DFT results

Formula	Symmetry	Functional	Remark	Result
Cs6PtSeI2	P4mm	r2SCAN+rVV10	-	cell volume (10 atoms) 468.7 Å³
LaYPt2	Amm2	DFT-r2SCAN	-	cell volume (Z = 2) 189.5 Å³
CdIn<sub>8</sub>Ni	C222, #21	DFT-PBEsol	-	cell volume 475.9 Å³; number of atoms in the cell 20
CaCuSe<sub>4</sub>Zn<sub>2</sub>	I-42m, #121	DFT-PBEsol	-	cell volume 389.9 Å³; number of atoms in the cell 16
Ge<sub>4</sub>MgO<sub>10</sub>Zn	Amm2, #38	DFT (LDA)	-	cell volume 342.2 Å³; number of atoms in the cell 32
TaNbAg2	P4/mmm	DFT-r2SCAN	-	cell volume 69.22 Å³; number of formula units Z 1
KTaO3	Pm-3m	DFT-PBE	-	cell volume (5 atoms) 65.06 Å³
Mo<sub>2</sub>PtReSe<sub>8</sub>	P2/m, #10	rev-vdW-DF2	-	cell volume (Z = 1) 248.9 Å³; volume per atom 20.74 Å³
AlN<sub>6</sub>Sc<sub>5</sub>	P2/m, #10	DFT-PBEsol	-	cell volume (12 atoms) 128.5 Å³
IrLi<sub>3</sub>O<sub>4</sub>	Cmmm, #65	DFT-r2SCAN	-	cell volume 143.8 Å³; number of atoms in the cell 16
ThAgZn	P63/mmc	DFT-r2SCAN	-	cell volume (Z = 2) 132.5 Å³
CaO<sub>6</sub>PbSn<sub>2</sub>	P4/mmm, #123	PET-MAD-S 1.6 (machine-learned potential)	-	cell volume 132.4 Å³; number of formula units Z 1; volume per atom 13.24 Å³
Pb2ScNbO6	C2/m	MACE-MPA-0 (machine-learned potential)	-	cell volume 276.0 Å³; number of atoms in the cell 20; volume per atom 13.80 Å³
C14H16Cl2N2O6	P-1	MACE-MPA-0+D3(BJ) (machine-learned potential)	doubtful: it relaxed to a cell whose proportions differ from the given one's by over 8%	cell volume 417.8 Å³; number of atoms in the cell 40
MgZnAsI	P3m1	PBE+D3(BJ)	-	cell volume 113.8 Å³; number of formula units Z 1
Al<sub>3</sub>As<sub>2</sub>GaP<sub>2</sub>	Amm2, #38	DFT-r2SCAN	-	cell volume 346.1 Å³; number of formula units Z 2
wolframite-type scandium orthotantalate	P2/c, #13	MACE-MPA-0+D3(BJ) (machine-learned potential)	-	cell volume (12 atoms) 141.1 Å³
Ag<sub>2</sub>CaLa	P4/mmm, #123	DFT-r2SCAN	-	cell volume 105.8 Å³; number of formula units Z 1; volume per atom 26.44 Å³
YGeAsO6	P312	DFT-HSE06	-	cell volume 100.8 Å³; number of atoms in the cell 9; volume per atom 11.20 Å³
wurtzite cadmium(II) selenide	-	MACE-MPA-0 (machine-learned potential)	-	cell volume 121.2 Å³; number of formula units Z 2
Cs<sub>3</sub>S<sub>10</sub>Sc<sub>6</sub>	Pm, #6	r2SCAN+rVV10	-	cell volume 474.8 Å³; number of formula units Z 1; volume per atom 24.99 Å³
Ga5P3As2	Imm2	GFN1-xTB (tight binding)	-	cell volume 460.3 Å³; number of atoms in the cell 20
CaO<sub>2</sub>V	R-3m, #166	DFT-r2SCAN	-	cell volume (hexagonal axes) 137.5 Å³; number of formula units Z 3
Ir<sub>4</sub>ScY<sub>3</sub>	P4/mmm, #123	PET-OMat-S (machine-learned potential)	-	cell volume (8 atoms) 154.6 Å³; volume per atom 19.32 Å³
NiSTh	P4/nmm, #129	DFT-r2SCAN	-	cell volume 121.0 Å³; number of formula units Z 2
sodium yttrium sulfide	P-3m1, #164	DFT-r2SCAN	-	cell volume 92.33 Å³; number of atoms in the cell 4
Cs2NiCl5	I4mm	DFT-HSE06	-	cell volume 554.1 Å³; number of formula units Z 2
ZrSi2-type Ge<sub>2</sub>Lu	-	DFT-r2SCAN	-	cell volume (Z = 4) 239.5 Å³
Pb<sub>2</sub>Zr	P2<sub>1</sub>/m, #11	DFT-HSE06	-	cell volume 150.6 Å³; number of formula units Z 2; volume per atom 25.10 Å³
NaTe	P6<sub>3</sub>/mmc, #194	DFT-PBE	-	cell volume 262.1 Å³; number of atoms in the cell 8
FeGaO<sub>6</sub>Te	P-31c, #163	r2SCANh	-	cell volume 188.1 Å³; number of atoms in the cell 18
OPtS	P3m1, #156	vdW-DF-cx	-	cell volume (3 atoms) 41.26 Å³; volume per atom 13.75 Å³